Calculated properties

- Fm-3m Ag(110) on Cmcm BaPdS2(110): r²SCAN+rVV10 (remark: this method failed a lab check: work of separation) work of separation 0.719 J/m²
- BiOBr(001)/Sr2Nb2O7(010): r²SCAN+rVV10 work of separation 0.357 J/m², shortest distance across 3.18 Å, interface dipole 0.0419 eV
- CoAl(110) on NiGe(011) (MnP structure): r²SCAN+rVV10 work of separation 2.57 J/m², work of adhesion (at most twice the metal's surface energy) 2.57 J/m², contact angle 92 degrees, spacing 1.82 Å
- Fm-3m CrN(100) on Pm-3m TlBr(110): r²SCAN+rVV10 work of separation 0.68 J/m², shortest distance across 2.69 Å
- VH2(111)/YOF(0001): r²SCAN+rVV10 (remark: this method failed a lab check: work of separation) work of separation 0.32 J/m²
- RbDyO2(10-11)/ZnSe(110): r²SCAN+rVV10 work of separation 0.773 J/m², shortest distance across 1.88 Å, interface dipole -2.87 eV
- MnO(100)/InGaSb2(001) [zincblende (100)]: r²SCAN+rVV10 work of separation 0.84 J/m², shortest distance across 1.98 Å, interface dipole -1.25 eV
- Pm-3m ScAl3(111) on P63/mcm Ti5Si3(10-10): r²SCAN+rVV10 work of separation 3.22 J/m², shortest distance across 2.54 Å, contact potential 0.69 eV
- interface between Nb(110) and ZrO2(−111) (baddeleyite type): r²SCAN+rVV10 (remark: this method failed a lab check: a work of adhesion's change between two substrates) work of separation 2.00 J/m², work of adhesion (at most twice the metal's surface energy) 2.00 J/m², contact angle 101 degrees
- SnSe(010) [Cmcm]/SrHfO3(010): r²SCAN+rVV10 work of separation 0.96 J/m², shortest distance across 2.69 Å, interface dipole 0.42 eV
- VTc(111)/Mg4Nb2O9(0001): r²SCAN+rVV10 (remark: this method failed a lab check: work of separation) work of separation 1.66 J/m²
- interface between Ni(001) and lithiophosphate-type Li3PO4(110): r²SCAN+rVV10 (remark: this method failed a lab check: a work of adhesion's change between two substrates) work of separation 0.67 J/m², work of adhesion (at most twice the metal's surface energy) 0.67 J/m², contact angle 140 degrees
- orthorhombic perovskite BaTiO3(100)/YNiSb(100): r²SCAN+rVV10 work of separation 1.64 J/m², shortest distance across 1.80 Å, interface dipole 0.25 eV
- ZrN(100)/NbB(010): r²SCAN+rVV10 work of separation 5.59 J/m², shortest distance across 2.21 Å, contact potential -1.94 eV
- IrO2(100)/MnAs(10-10): r²SCAN+rVV10 work of separation 2.26 J/m², shortest distance across 1.83 Å, contact potential 1.35 eV
- I4/mcm Co2B(110) on P63/mmc Co(10-10): r²SCAN+rVV10 work of separation 5.11 J/m², shortest distance across 2.04 Å, contact potential -0.42 eV
- In(110)/Co2Al9(001): r²SCAN+rVV10 work of separation 1.79 J/m², shortest distance across 2.53 Å, contact potential -0.224 eV
- NbGe2(10-10)/NiAl(110): r²SCAN+rVV10 work of separation 2.76 J/m², shortest distance across 2.33 Å, contact potential -1.09 eV
- SrTl(110)/PbTe(110): r²SCAN+rVV10 (remark: this method failed a lab check: work of separation) work of separation 0.94 J/m²
- Mo2C(010)/HfSe3(001): r²SCAN+rVV10 (remark: this method failed a lab check: work of separation) work of separation 1.82 J/m²
- Ag(100)/BaCeO3(010): r²SCAN+rVV10 (remark: this method failed a lab check: work of separation) work of separation 0.806 J/m²
- NaBr(110)/Bi2O2Se(103): r²SCAN+rVV10 work of separation 0.414 J/m², shortest distance across 2.33 Å, interface dipole 0.218 eV
- ZnTe(110)/La2Zr2O7(110): r²SCAN+rVV10 work of separation 0.47 J/m², shortest distance across 1.92 Å, interface dipole 1.32 eV
- P-6m2 WN(10-10) on Fm-3m Co2FeAl(100): r²SCAN+rVV10 work of separation 3.10 J/m², shortest distance across 1.84 Å, contact potential 0.82 eV